{"compound": "crystalline W3MoN4 on amorphous Al2O3 with 4.5 O/nm² between them", "method": "r²SCAN with HSE06 band edges", "remark": "a learned potential made the glass; doubtful", "barrier height Φ_Bp [eV]": 3.102}
{"compound": "Sb4Te3", "space_group": "No. 166", "system": "valence-band holes", "method": "HSE06 + spin-orbit coupling", "Seebeck coefficient at 300 K and a carrier concentration of 1e+18 cm⁻³ [uV/K]": 61, "Seebeck coefficient at 300 K and a carrier concentration of 1e+19 cm⁻³ [uV/K]": 60, "Seebeck coefficient at 300 K and a carrier concentration of 1e+20 cm⁻³ [uV/K]": 40}
{"compound": "MnFe6Co", "space_group": "No. 166", "method": "r2SCAN", "hyperbolic bandwidth [eV]": 0.00, "average interband contribution to Im(ε) in the 800–2500 nm range": 34}
{"compound": "YIrAl", "space_group": "No. 189", "method": "PET-OMat-S (machine-learned potential)", "bulk modulus B [GPa]": 117}
{"compound": "a-Si0.51B0.39P0.1O1.855", "method": "r²SCAN+rVV10", "remark": "a learned potential made the glass", "constant-volume specific heat (harmonic approximation, 500 K) [kJ/(kg K)]": 1.04, "constant-volume specific heat (harmonic approximation, 600 K) [kJ/(kg K)]": 1.12}
{"compound": "MgPb2I6", "space_group": "No. 12", "method": "HSE06", "calculated E_g [eV]": 3.16}
{"compound": "CaSn2O5", "space_group": "Cmcm", "method": "r²SCAN + spin-orbit coupling", "valence-band spin splitting [meV]": 0.00, "valence-band spin-splitting coefficient α [eV Å]": 0.00, "spin-splitting energy ΔE (CB) [meV]": 0.00, "spin-splitting parameter α of the conduction band [eV Å]": 0.00}
{"compound": "KNaUF6", "space_group": "No. 147", "method": "r²SCAN+U shifted to the HSE06 gap", "long-wavelength index of refraction": 1.52, "electronic dielectric constant": 2.30, "index of refraction n for 589 nm light": 1.53, "long-wavelength Δn": 0.018, "refractive-index anisotropy at 589 nm": 0.019, "constringence": 72}
{"compound": "MgPt2Be2", "space_group": "No. 127", "system": "(100) surface plane", "method": "r2SCAN", "electron work function [eV]": 3.47}
{"compound": "Zr4PSe5", "space_group": "C2/m", "system": "neutral Se vacancy, site 4i at 0.33 0 0.67, Se-rich", "method": "r2SCAN", "defect formation enthalpy ΔH_f [eV]": 3.10}
{"compound": "LaYAgAu", "space_group": "No. 216", "method": "r2SCAN", "stiffness coefficient c11 [GPa]": 103, "stiffness coefficient c12 [GPa]": 57.3, "stiffness coefficient c44 [GPa]": 17.2}
{"compound": "ordered RbBr0.625Cl0.375", "space_group": "No. 166", "method": "r²SCAN+rVV10", "NN Rb–Cl separation [Å]": 3.31, "NN Rb–Br separation [Å]": 3.37}
{"compound": "Bi3GaS6", "space_group": "No. 36", "system": "S(Bi), 8b site (0.19, 0.4, 0.07)", "method": "r²SCAN+rVV10 with HSE06 band edges", "remark": "further charges may be stable", "E(+/-) - E_VBM [eV]": 0.92, "E_CBM - E(+/-) [eV]": 1.22}
{"compound": "GaAsO4 (gallium(III) arsenate)", "space_group": "No. 14", "method": "r2SCAN", "net spin moment [μB per atom]": 0.00}
{"compound": "K2LiTiBr6", "space_group": "No. 14", "method": "r²SCAN+U+rVV10", "Curie temperature [K]": 2.4, "magnetic transition temperature from mean-field theory (MFT) [K]": 3.1, "asymptotic Curie temperature [K]": 3.1, "bandwidth of the spin-wave dispersion [meV]": 2.6, "D_sw [meV Å²]": 14, "exchange stiffness constant A_ex [pJ/m]": 0.02}
{"compound": "Sn7Sb", "space_group": "No. 121", "system": "cell parameters taken from Sn7Ge", "method": "r2SCAN", "minimum optical phonon frequency ω_min at the Γ point (imaginary modes negative) [cm⁻¹]": 37.37}
{"compound": "IrSbS", "space_group": "P21/c", "method": "r2SCAN", "distance to the convex hull [meV/atom]": 25, "atomisation energy per atom [eV per atom]": 4.77, "crystal density [g cm⁻³]": 9.93, "formation energy with SOC [eV per atom]": -0.553, "lab value": "IrSbS (pyrite type, P213): density 10.45 g/cm³ (298 K, ordered, X-ray density)"}
{"compound": "B3N2As", "space_group": "No. 155", "system": "-2.25% (0001) biaxial strain", "method": "GFN1-xTB (tight binding)", "remark": "doubtful: it relaxed to a cell whose proportions differ from the given one's by over 8%", "cell volume per atom [Å³ per atom]": 11.7}
{"compound": "Pr2Mn3Sb4S12", "space_group": "No. 2", "system": "(-131) surface plane, top layer S, then PrSb", "method": "r2SCAN", "remark": "4f moments left out", "on-site magnetic moment μ of the outermost Mn atoms [μ_B]": 4.13}
{"compound": "Y6RhSe3S2", "space_group": "No. 12", "method": "r2SCAN", "real dielectric function ε_1(633 nm)": -0.87, "imaginary part of the dielectric function at 633 nm": 6.5}
{"compound": "Cu2MgO4", "space_group": "I41/a", "system": "at 600 K", "method": "r2SCAN", "ω at 50% κ_ph accumulation (100 nm grains) [cm⁻¹]": 91, "ω at 90% κ_ph accumulation (100 nm grains) [cm⁻¹]": 402}
{"compound": "Ag2ZnGeSe4", "space_group": "No. 82", "method": "r2SCAN", "frequency of the highest polar LO mode [cm⁻¹]": 273}
{"compound": "ZrTaSnS6", "space_group": "P3m1", "system": "on the lattice of ZrTaSnSe6", "method": "HSE12s+SOC", "calculated E_g [eV]": 0.00}
{"compound": "Cd2ZnTe3", "space_group": "No. 44", "method": "HSE06", "net spin moment [μB per atom]": 0.00}